Simulation summary

SiTe in Cm, holes by r2SCAN + spin-orbit coupling (remark: The undoped crystal's own electrons and holes change the coefficient by 10 μV/K or more up to 10¹⁸ per cm³ at 600 K and up to 10¹⁹ at 900 K, and the second set's often at heavier doping and lower temperature too. Those values, of which some even have their sign reversed, hang on the gap, and on giving electrons and holes the same relaxation time. r2SCAN usually makes a gap too narrow. HSE06 gives these bands a gap of 0.92 eV) → S (300 K, doping 1e+18 cm⁻³) 549 μV/K, S (300 K, doping 1e+19 cm⁻³) 351 μV/K, S (300 K, doping 1e+20 cm⁻³) 163 μV/K, S (300 K, doping 1e+21 cm⁻³) 42 μV/K
MgTiTeO6 in P-31c, holes by HSE06 + spin-orbit coupling → S (300 K, doping 1e+18 cm⁻³) 785 μV/K, S (300 K, doping 1e+19 cm⁻³) 587 μV/K, S (300 K, doping 1e+20 cm⁻³) 389 μV/K, S (300 K, doping 1e+21 cm⁻³) 202 μV/K